| Compound | Symmetry | System | Theory | Result |
|---|---|---|---|---|
| BaSiO3 | P212121 | - | r2SCAN | isochoric specific heat at 298 K 0.414 J/(g K) |
| WMo4Rh5 | P4/mmm, #123 | - | r2SCAN | shear modulus 159 GPa; Young's modulus 405 GPa; Poisson ratio 0.27; density 12.4 g/cm³; hydrostatic bulk modulus 295 GPa; universal anisotropy index 0.90 |
| BaAuInGe2 | I4mm | - | HSE06 | density of states within about 0.2 eV of the Fermi level 0.301 states/eV per atom |
| Sr2YbReO6 | Fm-3m, #225 | - | r2SCAN | reflectance (450 nm) 11 %; reflectance (550 nm) 10 %; reflectance (633 nm) 8 %; reflectance (650 nm) 9 % |
| CaMg2Bi2 | P-3m1, #164 | at the r2SCAN+rVV10 geometry | HSE06 | calculated band gap 1.09 eV |
| K2TiSb2S6 | C2/m, #12 | - | r²SCAN+rVV10 | formation energy -1.02 eV/atom |
| ZrTi2N4 | Cmcm | (001) surface | r2SCAN | surface energy 1.67 J/m2 |
| BaNiRh2 | R3m, #160 | - | HSE06 | calculated band gap 0.00 eV |